Calculations on BaO11Ta2V2 (Cm) with r2SCAN meta-GGA yield a unit cell volume of 501.8 Å³ and a number of formula units Z of 2. With r²SCAN+rVV10, we obtain for Br6In2KLu (R3) (remark: doubtful: it relaxed to a cell whose proportions differ from the given one's by over 8%) a unit cell volume (hexagonal axes) of 1049 Å³ and a number of formula units Z of 3. With r²SCAN+rVV10, we obtain for TlNbI6 (R3) a unit cell volume (hexagonal axes) of 963.8 Å³ and a number of formula units Z of 3. With DFT-LDA, we obtain for K2Na2SeTe (P4mm) a unit cell volume of 176.8 Å³ and a number of formula units Z of 1. With r²SCAN+rVV10, we obtain for C16H28N2O5S (P1) a unit cell volume of 441.0 Å³ and a number of atoms in the cell of 52. With r²SCAN+rVV10, we obtain for Ag2BiGeO5 (P-1) a unit cell volume of 518.4 Å³ and a number of atoms in the cell of 36. Calculations on Ga2O7Si2 (C2/c) with r2SCAN meta-GGA yield a unit cell volume of 485.3 Å³, a number of atoms in the cell of 44 and a volume per atom of 11.03 Å³. Calculations on AlNb2Sb3 (P-4m2) with r2SCAN meta-GGA yield a unit cell volume (6 atoms) of 122.9 Å³.